Computed values

Ba<sub>2</sub>FeTiO<sub>6</sub> (Fm-3m)
functional: r2SCAN+U
valence band edge splitting ΔE<sub>v</sub> between spin channels: 0.11 eV
opposite-spin conduction band edge above the CBM: 0.96 eV

PaSnCl<sub>6</sub> (R-3)
functional: r2SCAN+rVV10
valence band edge splitting ΔE<sub>v</sub> between spin channels: 1.80 eV
opposite-spin conduction band edge above the CBM: 0.39 eV

Tm<sub>5</sub>Re<sub>2</sub>O<sub>12</sub> (C2/m)
functional: r2SCAN
valence band edge splitting ΔE<sub>v</sub> between spin channels: 0.32 eV
opposite-spin conduction band edge above the CBM: 0.18 eV

GdCoTeO<sub>6</sub> (P-31c)
functional: r2SCAN+U
valence band edge splitting ΔE<sub>v</sub> between spin channels: 0.03 eV
opposite-spin conduction band edge above the CBM: 0.04 eV

Y<sub>2</sub>NiCoO<sub>6</sub> (R-3)
functional: r2SCAN+U
valence band edge splitting ΔE<sub>v</sub> between spin channels: 0.74 eV
opposite-spin conduction band edge above the CBM: 0.47 eV

Na2BaCoV2O8 (P-3)
functional: r2SCAN+U
valence band edge splitting ΔE<sub>v</sub> between spin channels: 0.54 eV
opposite-spin conduction band edge above the CBM: 0.45 eV

Rb<sub>3</sub>Y<sub>3</sub>PuO<sub>8</sub> (R-3m)
functional: r2SCAN+U
valence band edge splitting ΔE<sub>v</sub> between spin channels: 1.32 eV
opposite-spin conduction band edge above the CBM: 1.16 eV

CsZnCrTe<sub>3</sub> (P2<sub>1</sub>/m)
functional: r2SCAN+rVV10
valence band edge splitting ΔE<sub>v</sub> between spin channels: 0.16 eV
opposite-spin conduction band edge above the CBM: 0.99 eV

Li<sub>3</sub>MnAl<sub>2</sub>O<sub>6</sub> (P-1)
functional: r2SCAN+U
valence band edge splitting ΔE<sub>v</sub> between spin channels: 0.61 eV
opposite-spin conduction band edge above the CBM: 1.97 eV

VO<sub>2</sub> (C2/m)
functional: r2SCAN+U
valence band edge splitting ΔE<sub>v</sub> between spin channels: 1.94 eV
opposite-spin conduction band edge above the CBM: 0.72 eV

Cs<sub>3</sub>IrF<sub>7</sub> (P4/mbm)
functional: r2SCAN
valence band edge splitting ΔE<sub>v</sub> between spin channels: 0.30 eV
opposite-spin conduction band edge above the CBM: 2.83 eV

CeVI<sub>6</sub> (P-31m)
functional: r2SCAN+U+rVV10
valence band edge splitting ΔE<sub>v</sub> between spin channels: 0.18 eV
opposite-spin conduction band edge above the CBM: 0.40 eV

LiNpO<sub>2</sub>(PO<sub>4</sub>) (P-1)
functional: r2SCAN+U
valence band edge splitting ΔE<sub>v</sub> between spin channels: 0.10 eV
opposite-spin conduction band edge above the CBM: 0.45 eV

C<sub>16</sub>H<sub>22</sub>CuN<sub>4</sub>O<sub>10</sub> (P-1)
functional: r2SCAN+rVV10
valence band edge splitting ΔE<sub>v</sub> between spin channels: 0.23 eV
opposite-spin conduction band edge above the CBM: 0.92 eV

BaYbCo4O7 (Cc)
functional: r2SCAN+U
valence band edge splitting ΔE<sub>v</sub> between spin channels: 0.04 eV
opposite-spin conduction band edge above the CBM: 2.21 eV

Cs<sub>3</sub>ScU<sub>2</sub>Te<sub>6</sub> (C2/m)
functional: r2SCAN+rVV10
valence band edge splitting ΔE<sub>v</sub> between spin channels: 1.35 eV
opposite-spin conduction band edge above the CBM: 0.24 eV

Sr3PuN4 (Fmm2)
functional: r2SCAN
valence band edge splitting ΔE<sub>v</sub> between spin channels: 0.59 eV
opposite-spin conduction band edge above the CBM: 1.04 eV

AmI<sub>2</sub> (P2<sub>1</sub>/c)
functional: r2SCAN+rVV10
valence band edge splitting ΔE<sub>v</sub> between spin channels: 2.36 eV
opposite-spin conduction band edge above the CBM: 0.85 eV

Ba<sub>2</sub>Cu<sub>3</sub>O<sub>4</sub>Br<sub>2</sub> (I4/mmm)
functional: r2SCAN+U
valence band edge splitting ΔE<sub>v</sub> between spin channels: 0.86 eV
opposite-spin conduction band edge above the CBM: 0.02 eV

CrTiMoO<sub>6</sub> (P4<sub>2</sub>nm)
functional: r2SCAN+U
valence band edge splitting ΔE<sub>v</sub> between spin channels: 0.78 eV
opposite-spin conduction band edge above the CBM: 0.73 eV

C<sub>24</sub>H<sub>24</sub>O<sub>18</sub>Yb<sub>2</sub> (P-1)
functional: r2SCAN+rVV10
valence band edge splitting ΔE<sub>v</sub> between spin channels: 0.00 eV
opposite-spin conduction band edge above the CBM: 2.54 eV

C<sub>13</sub>H<sub>10</sub>CuN<sub>2</sub>O<sub>6</sub> (P-1)
functional: r2SCAN+rVV10
valence band edge splitting ΔE<sub>v</sub> between spin channels: 0.38 eV
opposite-spin conduction band edge above the CBM: 0.47 eV

CeMnPuO<sub>6</sub> (P4<sub>2</sub>nm)
functional: r2SCAN+U
valence band edge splitting ΔE<sub>v</sub> between spin channels: 1.25 eV
opposite-spin conduction band edge above the CBM: 0.50 eV

CH<sub>8</sub>CuN<sub>2</sub>O<sub>5</sub>P<sub>2</sub> (C2/c)
functional: r2SCAN+rVV10
valence band edge splitting ΔE<sub>v</sub> between spin channels: 0.55 eV
opposite-spin conduction band edge above the CBM: 2.99 eV